We ran DFT (r2SCAN) on LaCuAg (C2/m) and found that its CIELAB lightness L* is 78, its a* (CIELAB colour) is 2, its b* is 9 and its CIELAB chroma C* is 9.
We ran r2SCAN+rVV10 on Ca$_{3}$AgBi$_{3}$ (C2/m) and found that its density of electronic states at ε$_{F}$ is 0.090 per eV per atom.
When K$_{4}$SrNp$_{3}$O$_{12}$ (Im-3m) is calculated with hybrid DFT (HSE06), the calculated E$_{g}$ is 3.62 eV.
We ran DFT (r2SCAN) on LaV$_{2}$Fe$_{9}$ (R-3m) and found that its B$_{0}$ is 126 GPa.
We ran r2SCAN+U+rVV10 on Rb$_{2}$MnFeBr$_{6}$ (C2/m) and found that its atomic volume is 29.2 Å³/atom.
When PdP$_{2}$O$_{6}$ (010)/rhombohedral GeTe (11-20) is calculated with r2SCAN+rVV10, the closest atomic contact across the interface is 1.98 angstrom.
When non-crystalline silicon-arsenic-selenium (23 at.% Si, 27 at.% As and 50 at.% Se) is calculated with r2SCAN+rVV10 (remark: a learned potential made the glass), the dielectric constant (electronic part) is 6.05 and the zero-frequency dielectric constant is 7.91.
When LuVIr2SbAs (P-4m2) is calculated with hybrid DFT (HSE06), the calculated smallest valence-to-conduction band separation at the same k-point is 1.47 eV, the mass density is 11.82 g/cm3 and the ΔE vs. competing phases is 133 meV atom⁻¹.
We ran r2SCAN+rVV10 on YOF (0001)/Ag$_{3}$AsS$_{4}$ (010) and found that its work of separation is 0.40 J/m^2, its closest atomic contact across the interface is 2.61 angstrom and its interfacial dipole is -0.20 eV.
We ran r2SCAN+rVV10 with HSE06 band edges on Ce on Cd's site in Mg2CdZnSe4 (I-42m) (in the growth that favours it most) (remark: further charges may be stable) and found that its defect formation energy at mid-gap is 1.12 eV.
When Fe3Ga2 (R-3m) is calculated with DFT (PBEsol), the 300 K current-weighted mean free path of conduction electrons is 12 nm and the current polarization (j$_{maj}$ − j$_{min}$)/(j$_{maj}$ + j$_{min}$) is 81 %.
We ran DFT (r2SCAN) on a (0001)-oriented Ba$_{3}$Ti$_{3}$O$_{6}$(BO$_{3}$)$_{2}$ surface (P-62m) and found that its E$_{vac}$ − E$_{VBM}$ is 4.66 eV.
We ran G₀W₀@r2SCAN on La$_{5}$P$_{4}$Te (Immm) and found that its excited-electron lifetime at 2 eV from one-shot GW is 13.5 fs, its λ$_{IMFP}$ of electrons at an energy of 2 eV (G0W0) is 1.1 nm, its λ$_{IMFP}$ of electrons at an energy of 5 eV (G0W0) is 0.7 nm, its τ$_{h}$ at 2 eV (G₀W₀) is 13.3 fs and its inelastic scattering length of holes at 2 eV in the G0W0 approximation is 2.65 nm.
We ran DFT (PBEsol) on ZrNiSi (P4/nmm) and found that its formation energy per atom is -0.94 eV per atom.
We ran DFT (r2SCAN) on InTiS2 (R-3m) and found that its formation energy per atom is -1.19 eV per atom.
When CaHI (001)/WSe$_{2}$ (0001) is calculated with r2SCAN+rVV10, the work of separation is 0.247 J/m^2, the closest atomic contact across the interface is 3.88 angstrom and the interfacial dipole is 0.00528 eV.
When perovskite GdGaO$_{3}$ is calculated with hybrid DFT (HSE06), the calculated E$_{g}$ is 5.72 eV.
We ran DFT (r2SCAN) on Pd$_{2}$Pt (P-3m1) and found that its shear modulus of elasticity is 59.3 GPa, its E is 163 GPa, its Poisson's coefficient ν is 0.37, its mass density is 15 g/cm3 and its elastic anisotropy (universal index) is 1.0.
We ran r2SCAN+rVV10 with HSE06 band edges on a Re dopant on a W site ($\mathrm{Re_{W}}$) in 2H-WSe$_{2}$ and found that its spectral width of the emission at T = 300 K (h⁺ capture, initial q = 0) is 0.26 eV.
When CuSb$_{6}$O$_{8}$(SO$_{4}$)$_{2}$ (P-1) is calculated with r2SCAN+rVV10 shifted to the HSE06 gap, the direct-transition absorption onset at α = 1 × 10⁴ cm⁻¹ is 2.94 eV, the calculated offset of the absorption onset above the band gap is 0.03 eV, the direct-transition absorption onset at α = 10 × 10⁴ cm⁻¹ is 5.74 eV, the absorption coefficient at 589 nm from direct transitions is 0.00 per μm and the theoretical maximum power conversion efficiency of a 0.5 μm thick solar cell from direct absorption is 5.3 %.
We ran r2SCAN+rVV10 shifted to the HSE06 gap on CsMgRhCl$_{6}$ (P312) and found that its n$_{∞}$ is 1.77, its clamped-ion dielectric permittivity ε(∞) is 3.14, its 589 nm refractive index is 1.82, its long-wavelength Δn is 0.019, its birefringence at a wavelength of 589 nm is 0.028 and its Abbe number V$_{d}$ is 21.
When AlPt (P4/mmm) is calculated with DFT-LDA, the mean density of states in a window of roughly ±0.4 eV centred on E$_{F}$ is 0.343 states/eV per atom.
When Cu$_{3}$ZnV$_{4}$O$_{14}$ (P1) is calculated with r2SCAN shifted to the HSE06 gap, the n$_{∞}$ is 2.05, the clamped-ion dielectric permittivity ε(∞) is 4.21, the 589 nm refractive index is 2.12, the long-wavelength Δn is 0.210, the birefringence at a wavelength of 589 nm is 0.237 and the Abbe number V$_{d}$ is 20.
When Zr$_{2}$WSi$_{2}$ (P4/mbm) is calculated with hybrid DFT (HSE06), the mean density of states in a window of roughly ±0.2 eV centred on E$_{F}$ is 0.252 states/eV per atom.